First-principles data

According to PET-OMAD-S (machine-learned potential), wurtzite BeO (space group P63mc) (at 6 GPa) (remark: without LO-TO splitting) has a top zone-centre optical mode of 883 cm⁻¹. In experiments on BeO (bromellite, P63mc) at ambient pressure, the highest zone-centre phonon is 1097 cm⁻¹ (Raman). According to MS2, B1 sodium hydride has a hole effective mass (harmonic mean over directions) of 1.553 m0.